BaSr2CrF8 (space group P-1); r2SCAN+U; second-order elastic constant C44: 24.6 GPa; second-order elastic constant C55: 26.6 GPa; second-order elastic constant C66: 27.0 GPa; second-order elastic constant C14: 1.0 GPa; second-order elastic constant C15: -2.4 GPa; second-order elastic constant C16: 5.4 GPa
tetragonal CaCuRhF6 (space group P42nm); r2SCAN; second-order elastic constant C11: 97.5 GPa; second-order elastic constant C12: 80.3 GPa; second-order elastic constant C13: 77.3 GPa; second-order elastic constant C33: 143 GPa; second-order elastic constant C44: 15.1 GPa; second-order elastic constant C66: 50.7 GPa
tetragonal La8Ge5S (space group I-4); r2SCAN; second-order elastic constant C16: -4.1 GPa
Sr5Tl3 (space group I4/mcm); r2SCAN; second-order elastic constant C11: 34.9 GPa; second-order elastic constant C12: 18.6 GPa; second-order elastic constant C13: 18.4 GPa; second-order elastic constant C33: 26.5 GPa; second-order elastic constant C44: 14.5 GPa; second-order elastic constant C66: 20.1 GPa
monoclinic Y3Ru2Zn4 (space group C2/m); r2SCAN; second-order elastic constant C46: 13.2 GPa
tetragonal Ta4CuGe (space group I422); r2SCAN; second-order elastic constant C11: 361 GPa; second-order elastic constant C12: 158 GPa; second-order elastic constant C13: 135 GPa; second-order elastic constant C33: 386 GPa; second-order elastic constant C44: 157 GPa; second-order elastic constant C66: 137 GPa
monoclinic Y4GeAs2S (space group P2/m); r2SCAN; second-order elastic constant C44: 66.9 GPa; second-order elastic constant C55: 66.6 GPa; second-order elastic constant C66: 53.8 GPa; second-order elastic constant C15: -18.2 GPa; second-order elastic constant C25: 17.8 GPa; second-order elastic constant C35: -3.2 GPa
monoclinic Ga2Te2Se (space group Cc); r2SCAN+rVV10 and r2SCAN; second-order elastic constant C44: 17.6 GPa; second-order elastic constant C55: 15.4 GPa; second-order elastic constant C66: 20.3 GPa; second-order elastic constant C15: -2.3 GPa; second-order elastic constant C25: 0.2 GPa; second-order elastic constant C35: -3.6 GPa
Tutton salt K2Mg(SO4)2·6H2O; r2SCAN; second-order elastic constant C46: -0.1 GPa
tetragonal Ti3Rh2Pt (space group P4/mmm); r2SCAN; second-order elastic constant C11: 305 GPa; second-order elastic constant C12: 101 GPa; second-order elastic constant C13: 171 GPa; second-order elastic constant C33: 291 GPa; second-order elastic constant C44: 74.1 GPa; second-order elastic constant C66: 47.4 GPa
monoclinic La3Ru2Ge4 (space group C2/m); r2SCAN; second-order elastic constant C46: 12.6 GPa
monoclinic Ge(TeO3)2 (space group P21/c); r2SCAN; second-order elastic constant C11: 137 GPa; second-order elastic constant C12: 23.4 GPa; second-order elastic constant C13: 17.8 GPa; second-order elastic constant C22: 43.6 GPa; second-order elastic constant C23: 30.1 GPa; second-order elastic constant C33: 52.5 GPa
tetragonal HfZr2Pt4Sb4 (space group I-42m); r2SCAN; second-order elastic constant C11: 184 GPa; second-order elastic constant C12: 97.1 GPa; second-order elastic constant C13: 95.8 GPa; second-order elastic constant C33: 182 GPa; second-order elastic constant C44: 58.2 GPa; second-order elastic constant C66: 66.4 GPa
LaMgAl11O19 (space group P63mc); r2SCAN; second-order elastic constant C11: 414 GPa; second-order elastic constant C12: 166 GPa; second-order elastic constant C13: 103 GPa; second-order elastic constant C33: 322 GPa; second-order elastic constant C44: 110 GPa
tetragonal Co4RuAl5 (space group P4/mmm); r2SCAN; second-order elastic constant C11: 310 GPa; second-order elastic constant C12: 100 GPa; second-order elastic constant C13: 111 GPa; second-order elastic constant C33: 349 GPa; second-order elastic constant C44: 148 GPa; second-order elastic constant C66: 153 GPa
monoclinic DyTiO3Cl (space group C2/m); r2SCAN; second-order elastic constant C44: 39.1 GPa; second-order elastic constant C55: 47.3 GPa; second-order elastic constant C66: 38.5 GPa; second-order elastic constant C15: -28.1 GPa; second-order elastic constant C25: 6.1 GPa; second-order elastic constant C35: -6.5 GPa
monoclinic ZrTi2NiPd3As4 (space group Pm); r2SCAN; second-order elastic constant C44: 61.3 GPa; second-order elastic constant C55: 57.9 GPa; second-order elastic constant C66: 71.7 GPa; second-order elastic constant C15: 3.0 GPa; second-order elastic constant C25: -1.9 GPa; second-order elastic constant C35: 5.8 GPa
orthorhombic CaMg2Pd (space group Cmcm); r2SCAN; second-order elastic constant C11: 64.1 GPa; second-order elastic constant C12: 35.4 GPa; second-order elastic constant C13: 45.1 GPa; second-order elastic constant C22: 61.2 GPa; second-order elastic constant C23: 30.3 GPa; second-order elastic constant C33: 71.6 GPa
α-Bi2Mo3O12; r2SCAN; second-order elastic constant C11: 149 GPa; second-order elastic constant C12: 35.3 GPa; second-order elastic constant C13: 24.7 GPa; second-order elastic constant C22: 99.2 GPa; second-order elastic constant C23: 23.8 GPa; second-order elastic constant C33: 78.5 GPa
HgVO3 (space group P-1); r2SCAN+rVV10; second-order elastic constant C45: 13.4 GPa; second-order elastic constant C46: -10.2 GPa; second-order elastic constant C56: -7.7 GPa
triclinic C14H11LiO4 (space group P-1); r2SCAN+rVV10; second-order elastic constant C44: 6.6 GPa; second-order elastic constant C55: 5.7 GPa; second-order elastic constant C66: 7.2 GPa; second-order elastic constant C14: -1.9 GPa; second-order elastic constant C15: -1.2 GPa; second-order elastic constant C16: 6.8 GPa
monoclinic CaTi2TeO8 (space group C2/m); r2SCAN; second-order elastic constant C46: 3.4 GPa
CaMnAl9 (space group P63/mmc); r2SCAN; second-order elastic constant C11: 85.1 GPa; second-order elastic constant C12: 74.0 GPa; second-order elastic constant C13: 53.4 GPa; second-order elastic constant C33: 146 GPa; second-order elastic constant C44: 41.0 GPa
triclinic BiXeF9 (space group P-1); r2SCAN+rVV10; second-order elastic constant C45: -2.4 GPa; second-order elastic constant C46: -0.3 GPa; second-order elastic constant C56: -1.6 GPa